Calculated properties

inverse trirutile Cr2WO6, (0 0 1)-oriented surface, CrO2-terminated, with WO2 beneath by r2SCAN+U -> empty surface states below conduction bottom 0.42 eV, tensile surface stress averaged over directions -0.1 N/m
In4BAs4Sb [No. 160], pressure: 3 GPa by r²SCAN -> lattice constant a 4.149 Å, lattice constant c 51.68 Å, density 5.763 g/cm³, mean distance to the nearest neighbour 2.496 Å, mean distance from the As site to its 4 nearest neighbours 2.557 Å
KHTe2O6F2 [P1] by derived from HSE06, and from the study of self-trapping (r2SCAN+rVV10, with the carrier's self-interaction removed), with any spin-orbit correction -> calculated band gap, with any spin-orbit shift, less the depth of the self-trapped hole's level 1.53 eV
RhB [P63/mmc], electrons by HSE06 + SOC -> Seebeck coefficient at 900 K (doping 1e+18 per cm³) 0 μV/K, Seebeck coefficient at 900 K (doping 1e+19 per cm³) 0 μV/K, Seebeck coefficient at 900 K (doping 1e+20 per cm³) 0 μV/K, Seebeck coefficient at 900 K (doping 1e+21 per cm³) 0 μV/K
Rb4AgBr5 [No. 79] by r2SCAN+rVV10 -> hole mass (along c) 4.5 m_e
Sc6TeO12 [R-3], interstitial H, in the growth that favours it most by r2SCAN with HSE06 band edges -> formation energy with Fermi level at valence band top (charge +1) -1.88 eV, formation energy with Fermi level at valence band top (charge -1) 5.77 eV
fergusonite LuNbO4 [C2/c] by G0W0 with spin-orbit coupling -> calculated band gap 5.69 eV
CeU2O6 [No. 71] by r2SCAN+U -> states at the Fermi level per eV per atom of its element (Ce 5d) 0.009, states at the Fermi level per eV per atom of its element (Ce 4f) 0.79, states at the Fermi level per eV per atom of its element (U 6d) 0.008, states at the Fermi level per eV per atom of its element (U 5f) 0.57, states at the Fermi level per eV per atom of its element (O 2p) 0.036
LaInO3 [No. 194], uniaxial strain ε = -1% along [11-20] by r²SCAN -> lowest optical phonon at the zone centre (negative if imaginary) 70.16 cm⁻¹, mean electronic relative permittivity 4.176, long-wavelength refractive index (mean over directions) 2.044
AgHg2InSe4 [Ama2] by GGA-PBEsol -> formation energy -0.28 eV/atom
Rb3V2Cl9 [P63/mmc] by r2SCAN + SOC -> orbital moments (spins along c, V) -0.018 μB, orbital moments (spins along a, V) -0.037 μB
MgIn2Se4 [No. 166], electrons as charge carriers by HSE06 + SOC -> Seebeck coefficient at 900 K (doping 1e+18 per cm³) -394 μV/K, Seebeck coefficient at 900 K (doping 1e+19 per cm³) -206 μV/K, Seebeck coefficient at 900 K (doping 1e+20 per cm³) -71 μV/K